Calculated properties

| Compound | Symmetry | System | Method | Result |
|---|---|---|---|---|
| Pt2AgZn intermetallic | P4/mmm | under an applied pressure of 6 GPa | PET-OMat-S (machine-learned potential) | lowest zone-center optical phonon frequency (negative if imaginary) 75.39 cm^-1 |
| Zn4(P2S6)3 | C2/m | F_S, 8j site at (0.08, 0.35, 0.34), most favorable growth conditions for the defect | r2SCAN+rVV10 with HSE06 band edges | energy of formation for net charge +1 with the electron chemical potential at the VBM -0.01 eV; energy of formation for net charge 0 with the electron chemical potential at the VBM 2.08 eV; energy of formation for net charge -1 with the electron chemical potential at the VBM 3.48 eV |
| Nb3Mo13 | Pm-3m | - | r²SCAN | volume-specific absorption cross-section σ_abs/V of a small sphere in H₂O (400–700 nm) 9.8 μm²/μm³; volume-specific absorption cross-section σ_abs/V of a small sphere in H₂O (700–1350 nm) 3.8 μm²/μm³ |
| barium aluminum telluride BaAl2Te4 | P4/nbm | 600 K | r2SCAN+rVV10 | percentage ratio of third-order to harmonic forces under classical thermal sampling 27; Γ_4ph as a percentage of Γ_total for heat-carrying phonons 16; Wigner coherence term as a percentage of total κ_L 10 |